| formula | symmetry | system | theory | remark | result |
|---|---|---|---|---|---|
| Al3CaNi2 | Cmcm | - | r2SCAN meta-GGA | - | density of states at the Fermi level 0.43 per eV per atom |
| Ca2SnSe4 | Pbam | 119Sn Mössbauer spectrum | r2SCAN+rVV10 | - | Sn Mössbauer shift δ (w.r.t. CaSnO3 or SnO2) 1.45 mm/s; nuclear quadrupole splitting of Sn 0.88 mm/s; V_zz at the Sn nucleus -10.6 ×10²¹ V/m²; EFG asymmetry parameter η at the Sn site 0.16 |
| AgCuK2Te2 | P-6m2 | substitutional barium impurity at the potassium site (BaK), 1 in 8 | PET-MAD-S 1.6 (machine-learned potential) | - | energy of substitution -1.11 eV |
| PbCuCmSe3 | Cmcm | - | r2SCAN+rVV10 | - | splitting between the top valence band and the next same-spin band 0.00 eV |
| HgNa4Sb2 | R-3m | - | HSE06 hybrid DFT | - | calculated E_g 1.27 eV |
| Fe14SiZn | P4/mmm | - | r2SCAN meta-GGA | - | crystal density 7.76 g/cm^3 |
| ThCr2Si2-type Co2P2Sm | - | (001)-oriented surface | RPBE | - | non-dissociative N2 adsorption energy with the RPBE functional -0.57 eV |
| BSc3 | R-3m | - | r2SCAN meta-GGA | - | crystal density 3.16 g/cm^3; ΔE vs. competing phases 17 meV per atom; cohesion energy 4.89 eV per atom; density of states at the Fermi level 0.65 per eV per atom |
| Ac2NCl3 | Ibam | - | r2SCAN+rVV10 | - | modulus of rigidity (G) 16.8 GPa; E 44.4 GPa; Poisson's coefficient ν 0.32; crystal density 6.02 g/cm^3; bulk modulus of elasticity 39.1 GPa; universal elastic anisotropy index 1.2 |
| AlAs3Ga2 | C2 | - | HSE06 hybrid DFT | - | calculated largest E_g near the Fermi energy 1.787 eV; calculated electronic gap between occupied and empty levels 1.787 eV |
| Na6P4W | P63mc | electrons as charge carriers | HSE06 with spin–orbit coupling | - | S (600 K, doping 1e+18 cm⁻³) -719 μV K⁻¹; S (600 K, doping 1e+19 cm⁻³) -520 μV K⁻¹; S (600 K, doping 1e+20 cm⁻³) -323 μV K⁻¹; S (600 K, doping 1e+21 cm⁻³) -134 μV K⁻¹ |
| a-Y40O60 | - | substitutional strontium impurity at the yttrium site (SrY), mean over sites | HSE06 hybrid DFT | this method missed its lab check; a learned potential made the glass; only 1 of 6 sites gave a value | vertical charge transition level above the VBM, charge -1 to 0 -0.18 eV; vertical transition level (-1 → 0), depth below the conduction band minimum 5.40 eV |